{"formula": "RbTlPdCl₄", "sg": "No. 47", "xc": "r2SCAN with spin–orbit coupling", "valence-band spin splitting [meV]": 0.00, "linear-in-k valence-band spin-splitting parameter [eV Å]": 0.00, "conduction band spin-splitting energy [meV]": 0.00, "conduction-band spin-splitting constant α [eV Å]": 0.00}
{"formula": "silica", "sg": "No. 148", "xc": "r2SCAN with spin–orbit coupling", "valence-band spin splitting [meV]": 0.00, "linear-in-k valence-band spin-splitting parameter [eV Å]": 0.00, "conduction band spin-splitting energy [meV]": 0.00, "conduction-band spin-splitting constant α [eV Å]": 0.00}
{"formula": "tin selenohypodiphosphate", "sg": "No. 7", "xc": "r2SCAN with spin–orbit coupling", "valence-band spin splitting [meV]": 20, "conduction band spin-splitting energy [meV]": 24}
{"formula": "C₁₄H₁₃NO₂", "sg": "No. 2", "xc": "r2SCAN with spin–orbit coupling", "valence-band spin splitting [meV]": 0.00, "linear-in-k valence-band spin-splitting parameter [eV Å]": 0.00, "conduction band spin-splitting energy [meV]": 0.00, "conduction-band spin-splitting constant α [eV Å]": 0.00}
{"formula": "Rb2Ga2As2O", "sg": "C2/m", "xc": "r2SCAN with spin–orbit coupling", "valence-band spin splitting [meV]": 0.00, "linear-in-k valence-band spin-splitting parameter [eV Å]": 0.00, "conduction band spin-splitting energy [meV]": 0.00, "conduction-band spin-splitting constant α [eV Å]": 0.00}
{"formula": "Ac₃BiSn₄O₁₄", "sg": "No. 166", "xc": "r2SCAN with spin–orbit coupling", "valence-band spin splitting [meV]": 0.00, "linear-in-k valence-band spin-splitting parameter [eV Å]": 0.00, "conduction band spin-splitting energy [meV]": 0.00, "conduction-band spin-splitting constant α [eV Å]": 0.00}
{"formula": "C₁₁H₁₁ClN₂O₄", "sg": "No. 4", "xc": "r2SCAN with spin–orbit coupling", "valence-band spin splitting [meV]": 0.00, "conduction band spin-splitting energy [meV]": 0.00}
{"formula": "Na2PtO3", "sg": "Fddd", "xc": "r2SCAN with spin–orbit coupling", "valence-band spin splitting [meV]": 0.00, "linear-in-k valence-band spin-splitting parameter [eV Å]": 0.00, "conduction band spin-splitting energy [meV]": 0.00, "conduction-band spin-splitting constant α [eV Å]": 0.00}
{"formula": "SnIr₂S₅", "sg": "No. 10", "xc": "r2SCAN with spin–orbit coupling", "valence-band spin splitting [meV]": 0.00, "linear-in-k valence-band spin-splitting parameter [eV Å]": 0.00, "conduction band spin-splitting energy [meV]": 0.00, "conduction-band spin-splitting constant α [eV Å]": 0.00}
{"formula": "Sn₃As₂S₆", "sg": "No. 147", "xc": "r2SCAN with spin–orbit coupling", "valence-band spin splitting [meV]": 0.00, "linear-in-k valence-band spin-splitting parameter [eV Å]": 0.00, "conduction band spin-splitting energy [meV]": 0.00, "conduction-band spin-splitting constant α [eV Å]": 0.00}
{"formula": "In₃SbS₆", "sg": "No. 11", "xc": "r2SCAN with spin–orbit coupling", "valence-band spin splitting [meV]": 0.00, "linear-in-k valence-band spin-splitting parameter [eV Å]": 0.00, "conduction band spin-splitting energy [meV]": 0.00, "conduction-band spin-splitting constant α [eV Å]": 0.00}
{"formula": "C₂₁H₁₉N₃O₄", "sg": "No. 1", "xc": "r2SCAN with spin–orbit coupling", "valence-band spin splitting [meV]": 0.00, "conduction band spin-splitting energy [meV]": 0.00}
{"formula": "Cs₂KYF₆", "sg": "No. 225", "xc": "r2SCAN with spin–orbit coupling", "valence-band spin splitting [meV]": 0.00, "linear-in-k valence-band spin-splitting parameter [eV Å]": 0.00, "conduction band spin-splitting energy [meV]": 0.00, "conduction-band spin-splitting constant α [eV Å]": 0.00}
{"formula": "shannonite (dilead oxycarbonate)", "xc": "r2SCAN with spin–orbit coupling", "valence-band spin splitting [meV]": 0.00, "conduction band spin-splitting energy [meV]": 120, "conduction-band spin-splitting constant α [eV Å]": 1.0}
{"formula": "K₃LaTe₂O₉", "sg": "No. 194", "xc": "r2SCAN with spin–orbit coupling", "valence-band spin splitting [meV]": 0.00, "linear-in-k valence-band spin-splitting parameter [eV Å]": 0.00, "conduction band spin-splitting energy [meV]": 0.00, "conduction-band spin-splitting constant α [eV Å]": 0.00}
{"formula": "C₃H₁₁N₁₁O₃", "sg": "No. 2", "xc": "r2SCAN with spin–orbit coupling", "valence-band spin splitting [meV]": 0.00, "linear-in-k valence-band spin-splitting parameter [eV Å]": 0.00, "conduction band spin-splitting energy [meV]": 0.00, "conduction-band spin-splitting constant α [eV Å]": 0.00}
{"formula": "Li₂PbI₄", "sg": "No. 12", "xc": "r2SCAN with spin–orbit coupling", "valence-band spin splitting [meV]": 0.00, "linear-in-k valence-band spin-splitting parameter [eV Å]": 0.00, "conduction band spin-splitting energy [meV]": 0.00, "conduction-band spin-splitting constant α [eV Å]": 0.00}
{"formula": "Tl₄BiF₇", "sg": "No. 12", "xc": "r2SCAN with spin–orbit coupling", "valence-band spin splitting [meV]": 0.00, "linear-in-k valence-band spin-splitting parameter [eV Å]": 0.00, "conduction band spin-splitting energy [meV]": 0.00, "conduction-band spin-splitting constant α [eV Å]": 0.00}
{"formula": "KSbIF₃", "sg": "No. 2", "xc": "r2SCAN with spin–orbit coupling", "valence-band spin splitting [meV]": 0.00, "linear-in-k valence-band spin-splitting parameter [eV Å]": 0.00, "conduction band spin-splitting energy [meV]": 0.00, "conduction-band spin-splitting constant α [eV Å]": 0.00}
{"formula": "Ca₂BrCl₃", "sg": "No. 166", "xc": "r2SCAN with spin–orbit coupling", "valence-band spin splitting [meV]": 0.00, "linear-in-k valence-band spin-splitting parameter [eV Å]": 0.00, "conduction band spin-splitting energy [meV]": 0.00, "conduction-band spin-splitting constant α [eV Å]": 0.00}
{"formula": "Li2Hg2TeO6", "sg": "C2/m", "xc": "r2SCAN with spin–orbit coupling", "valence-band spin splitting [meV]": 0.00, "linear-in-k valence-band spin-splitting parameter [eV Å]": 0.00, "conduction band spin-splitting energy [meV]": 0.00, "conduction-band spin-splitting constant α [eV Å]": 0.00}
{"formula": "LiSr2NH2", "sg": "Pnma", "xc": "r2SCAN with spin–orbit coupling", "valence-band spin splitting [meV]": 0.00, "linear-in-k valence-band spin-splitting parameter [eV Å]": 0.00, "conduction band spin-splitting energy [meV]": 0.00, "conduction-band spin-splitting constant α [eV Å]": 0.00}
{"formula": "RbCu₂Br₂Cl", "sg": "No. 63", "xc": "r2SCAN with spin–orbit coupling", "valence-band spin splitting [meV]": 0.00, "linear-in-k valence-band spin-splitting parameter [eV Å]": 0.00, "conduction band spin-splitting energy [meV]": 0.00, "conduction-band spin-splitting constant α [eV Å]": 0.00}
{"formula": "C₁₃H₁₅NOS₂", "sg": "No. 4", "xc": "r2SCAN with spin–orbit coupling", "valence-band spin splitting [meV]": 3, "conduction band spin-splitting energy [meV]": 0.00}
{"formula": "C₁₄H₁₄IN₃O₂", "sg": "No. 2", "xc": "r2SCAN with spin–orbit coupling", "valence-band spin splitting [meV]": 0.00, "linear-in-k valence-band spin-splitting parameter [eV Å]": 0.00, "conduction band spin-splitting energy [meV]": 0.00, "conduction-band spin-splitting constant α [eV Å]": 0.00}
{"formula": "Tl₂HgI₂F₂", "sg": "No. 12", "xc": "r2SCAN with spin–orbit coupling", "valence-band spin splitting [meV]": 0.00, "linear-in-k valence-band spin-splitting parameter [eV Å]": 0.00, "conduction band spin-splitting energy [meV]": 0.00, "conduction-band spin-splitting constant α [eV Å]": 0.00}
{"formula": "MgAl₂Te₄", "sg": "No. 121", "xc": "r2SCAN with spin–orbit coupling", "valence-band spin splitting [meV]": 0.00, "linear-in-k valence-band spin-splitting parameter [eV Å]": 0.07, "conduction band spin-splitting energy [meV]": 0.00, "conduction-band spin-splitting constant α [eV Å]": 0.25}
{"formula": "Tl₅ICl₄", "sg": "No. 12", "xc": "r2SCAN with spin–orbit coupling", "valence-band spin splitting [meV]": 0.00, "linear-in-k valence-band spin-splitting parameter [eV Å]": 0.00, "conduction band spin-splitting energy [meV]": 0.00, "conduction-band spin-splitting constant α [eV Å]": 0.00}
{"formula": "C₆H₅N₃", "sg": "No. 11", "xc": "r2SCAN with spin–orbit coupling", "valence-band spin splitting [meV]": 0.00, "linear-in-k valence-band spin-splitting parameter [eV Å]": 0.00, "conduction band spin-splitting energy [meV]": 0.00, "conduction-band spin-splitting constant α [eV Å]": 0.00}
{"formula": "MgGa₂TeSe₆", "sg": "No. 15", "xc": "r2SCAN with spin–orbit coupling", "valence-band spin splitting [meV]": 0.00, "linear-in-k valence-band spin-splitting parameter [eV Å]": 0.00, "conduction band spin-splitting energy [meV]": 0.00, "conduction-band spin-splitting constant α [eV Å]": 0.00}
{"formula": "Pb₄P₆N₁₂S", "sg": "No. 217", "xc": "r2SCAN with spin–orbit coupling", "valence-band spin splitting [meV]": 0.00, "conduction band spin-splitting energy [meV]": 3}
{"formula": "demicheleite-(I) (BiSI)", "sg": "Pnma", "xc": "r2SCAN with spin–orbit coupling", "valence-band spin splitting [meV]": 0.00, "linear-in-k valence-band spin-splitting parameter [eV Å]": 0.00, "conduction band spin-splitting energy [meV]": 0.00, "conduction-band spin-splitting constant α [eV Å]": 0.00}